DFT results

Ca4IrO6 [R-3c], substitutional In on the Ir site, 1 in every 4 substituted by PET-OMat-S+D3(BJ) (machine-learned potential) => substitutional energy -1.26 eV